LDA gives BaCoIrAs2 (F222, no. 22) (remark: doubtful: it includes the strain energy of another functional's geometry) an alloy formation enthalpy from the I4/mmm parent compounds BaIr2As2 and BaCo2As2 of 16.86 meV/atom.